First-principles data

cubic HfCa6O8 in Fm-3m, No. 225
functional: GW (G0W0@r2SCAN)
computed bandgap energy: 6.99 eV

cubic PtV3N in Pm-3m, No. 221
functional: HSE
computed bandgap energy: 0.00 eV

monoclinic Mn2V6Ti in C2/m, No. 12
functional: DFT-LDA
computed bandgap energy: 0.00 eV

C9H13NO10 in P-1
functional: HSE
computed bandgap energy: 4.87 eV